crystal	symmetry	theory	result
Rb4ZnCdPbSn	Cm	hybrid DFT (HSE06)	cell volume V 678.3 Å³; number of atoms in the cell 16; volume per atom 42.39 Å³
Ti2MoPd	P4/mmm	LAK	cell volume V 65.57 Å³; number of atoms in the cell 4
La3Cu4Ge4	Immm	DFT (r2SCAN)	conventional cell volume (Z = 2) 444.6 Å³
Pt2Ga2Te5	P3m1	r2SCAN+rVV10	volume of the unit cell 1419 Å³; number of atoms in the cell 54